Computed values

| Crystal | Space group | System | Theory | Remark | Heat of solution from its element [eV] |
|---|---|---|---|---|---|
| Al₂Pd₅Y | I4/mmm | silicon dissolved at low concentration | DFT (r2SCAN) | it replaces Al; with a chemical potential of -1.57 eV for the replaced atom | -0.81 |